Computed values

formula	space group	method	result
cubic V4SiTe8	F-43m, No. 216	r²SCAN+rVV10	centroid of the occupied Te 5p PDOS (EF = 0) -3.03 eV
orthorhombic barium thallium antimonide (Ba3Tl4Sb4)	Immm, No. 71	r²SCAN+rVV10	centroid of the occupied Sb 5s PDOS (EF = 0) -8.69 eV; Sb 5p orbital occupancy per atom 3.9; centroid of the occupied Sb 5p PDOS (EF = 0) -1.95 eV
rhombohedral La8Ge3AsTe4	R-3m, No. 166	r²SCAN+rVV10	centroid of the occupied Te 5s PDOS (EF = 0) -11.63 eV; Te 5p orbital occupancy per atom 4.5; centroid of the occupied Te 5p PDOS (EF = 0) -3.37 eV
rhombohedral intermetallic AgIn12Bi6	R-3, No. 148	r²SCAN+rVV10	centroid of the occupied Bi 6s PDOS (EF = 0) -10.71 eV; Bi 6p orbital occupancy per atom 3.2; centroid of the occupied Bi 6p PDOS (EF = 0) -2.66 eV
monoclinic La6CSe5	C2/m, No. 12	r²SCAN+rVV10	centroid of the occupied Se 4p PDOS (EF = 0) -4.22 eV
Ba2La3Se6	C2/m	r²SCAN+rVV10	centroid of the occupied Se 4p PDOS (EF = 0) -3.73 eV
monoclinic calcium hafnium niobium arsenide (Ca2HfNbAs4)	P2/m, No. 10	r2SCAN meta-GGA	centroid of the occupied As 4p PDOS (EF = 0) -2.95 eV
monoclinic intermetallic BaGaBi2	C2/c, No. 15	r²SCAN+rVV10	centroid of the occupied Bi 6s PDOS (EF = 0) -10.90 eV; Bi 6p orbital occupancy per atom 3.6; centroid of the occupied Bi 6p PDOS (EF = 0) -2.58 eV